{"compound": "tetragonal AuPd3Yb2Si4", "space_group": "No. 115", "method": "r²SCAN", "energy above the convex hull [meV per atom]": 0.0, "atomisation energy per atom [eV per atom]": 4.65, "DOS at the Fermi level [per eV per atom]": 0.64, "γ_bare [mJ/(mol K²)]": 15.1, "D_calc [g cm⁻³]": 9.34, "energy of formation including the spin-orbit interaction [eV per atom]": -0.817}
{"compound": "monoclinic Ni8V2As", "space_group": "No. 12", "method": "r²SCAN", "energy above the convex hull [meV per atom]": 92, "atomisation energy per atom [eV per atom]": 4.63, "DOS at the Fermi level [per eV per atom]": 0.91, "γ_bare [mJ/(mol K²)]": 23.5, "D_calc [g cm⁻³]": 8.75}
{"compound": "orthorhombic AgMg5Sc6", "space_group": "No. 65", "method": "r²SCAN", "energy above the convex hull [meV per atom]": 15, "atomisation energy per atom [eV per atom]": 3.03, "DOS at the Fermi level [per eV per atom]": 0.91, "γ_bare [mJ/(mol K²)]": 25.7, "D_calc [g cm⁻³]": 3.06}
{"compound": "tetragonal In4RhMg", "space_group": "No. 140", "method": "r²SCAN", "energy above the convex hull [meV per atom]": 10, "atomisation energy per atom [eV per atom]": 3.09, "DOS at the Fermi level [per eV per atom]": 0.43, "γ_bare [mJ/(mol K²)]": 6.06, "D_calc [g cm⁻³]": 7.50}